First-principles data

At the HSE06 level, Ta5WCo6 in No. 71 (remark: doubtful: a missing or small moment may come from starting with too little spin, or none) shows a DOS within ~0.4 eV of EF of 0.658 states/eV per atom.
According to optB86b-vdW, delta-TiCu has a DOS within ~0.4 eV of EF of 1.197 states/eV per atom.
According to PBEsol, CrIr2 in No. 139 has a DOS within ~0.4 eV of EF of 0.958 states/eV per atom.
According to r2SCAN, v_In^{0} (next to 10 In and 2 Mg) in MgIn7 in No. 225 (simulation box of 32 atoms) (remark: doubtful) has a DOS within ~0.4 eV of EF of 0.470 states/eV per atom.
At the optB88-vdW level, Sc6Bi2SbS3 in No. 12 (-1.6% axial strain in the [010] direction) shows a DOS within ~0.4 eV of EF of 0.526 states/eV per atom.
At the r2SCAN level, SrCaNb2O6 in No. 123 (m/n superlattice, m = 1, n = 1) shows a DOS within ~0.4 eV of EF of 0.253 states/eV per atom.
According to PBEsol, Al_Ni^{0} in NiAlS2 in No. 122 (simulation box of 32 atoms) has a DOS within ~0.4 eV of EF of 0.504 states/eV per atom, a spin polarization ratio near the Fermi energy of -49.85 %, a net spin magnetisation per cell of 4.958 μ_B and a largest on-site spin moment of 0.701 μ_B.
At the AM05 level, a neutral Sn vacancy (site 3 of 3) in Ni2InSn in Pmm2 (24-atom cell) shows a DOS within ~0.4 eV of EF of 0.559 states/eV per atom.
According to r2SCAN+SOC, TiTaGe in I4/mmm has a DOS within ~0.4 eV of EF of 0.578 states/eV per atom.
According to PBEsol, v_Mo^{0} in Nb3MoN4 in No. 187 (simulation box of 32 atoms) has a DOS within ~0.4 eV of EF of 0.311 states/eV per atom.
According to SOGGA, AgIrRh4Ni2Al8 in No. 44 has a DOS within ~0.4 eV of EF of 0.427 states/eV per atom.
At the WC level, SrCoPdO6 in No. 162 (+2% axial strain in the [0001] direction) (remark: doubtful: a missing or small moment may come from starting with too little spin, or none) shows a DOS within ~0.4 eV of EF of 0.679 states/eV per atom and a spin polarization ratio near the Fermi energy of -21.05 %.
According to PBEsol, Ni substituting for Ga in D03 Fe3Ga in Fm-3m (12.5% Ni) has a DOS within ~0.4 eV of EF of 1.029 states/eV per atom, a spin polarization ratio near the Fermi energy of -29.98 %, a net spin magnetisation per cell of 49.7 μ_B and a largest on-site spin moment of 2.398 μ_B.
According to r2SCAN, Pd4Al3 in No. 71 has a DOS within ~0.4 eV of EF of 0.352 states/eV per atom and a maximum zone-centre vibrational frequency of the computational cell of 344.5 1/cm.
According to r2SCAN+rVV10, Bi substituting for Se (site 3 of 4) in Ta3RuSe8 in Cm (1 in 16) (remark: doubtful: the cells may differ in a second way, such as a distortion that only some of them made, so their differences needn't come from the stated change) has a DOS within ~0.4 eV of EF of 0.353 states/eV per atom.
At the HSE06 level, Sn4AsTe2S in P2/m shows a DOS within ~0.4 eV of EF of 0.329 states/eV per atom.